DFT results

* rhombohedral gold indium antimonide (Au3In3Sb) [R-3]: r²SCAN volume of the conventional unit cell (hexagonal axes, 42 atoms) 1034 Å³
* monoclinic Ga3SeS2 [C2/m]: HSE06+D3 volume of the conventional unit cell 523.4 Å³, number of formula units Z 4
* tetragonal neodymium copper silicide (NdCu2Si2) [I4/mmm]: r²SCAN volume of the conventional unit cell 163.6 Å³, number of atoms in the cell 10
* rhombohedral GaBAsSb [R3m]: PBE+D3(BJ) volume of the conventional unit cell (hexagonal axes, Z = 3) 247.4 Å³
* Mg2Hf3Pt3 [P63/mcm]: r²SCAN volume of the conventional unit cell 293.0 Å³, number of atoms in the cell 16
* CsCl-type CaPd [Pm-3m]: BLYP volume of the conventional unit cell 46.31 Å³, number of atoms in the cell 2, volume per atom 23.16 Å³
* WTe2 [R3m]: HSE06+D3 volume of the conventional unit cell (hexagonal axes) 209.2 Å³, number of formula units Z 3
* cubic Mg4P6N12S [I-43m]: HSE06 volume of the conventional unit cell 567.5 Å³, number of formula units Z 2
* rhombohedral Cu3VSe3Te [R3m]: TPSSh volume of the conventional unit cell (hexagonal axes, 24 atoms) 550.7 Å³
* CoMnFe2N4 [I-42m]: r²SCAN volume of the conventional unit cell (16 atoms) 168.8 Å³
* triclinic ZnHPO4·H2O [P-1]: r²SCAN+rVV10 volume of the conventional unit cell (Z = 6) 561.0 Å³
* monoclinic barium nickel zinc fluoride (Ba2NiZn2F10) [C2/m]: PBE+U volume of the conventional unit cell (Z = 4) 850.8 Å³
* Ca2IrAlO6 [C2/m]: MACE-MPA-0 (machine-learned potential) volume of the conventional unit cell 223.3 Å³, number of formula units Z 2
* K2YPuS4 [P2/m]: r²SCAN+rVV10 volume of the conventional unit cell 209.3 Å³, number of formula units Z 1
* CdHgSe2 [Cm]: HSE06 volume of the conventional unit cell (16 atoms) 468.1 Å³
* orthorhombic intermetallic SrMg2Au [Cmcm]: PBEsol volume of the conventional unit cell (16 atoms) 406.9 Å³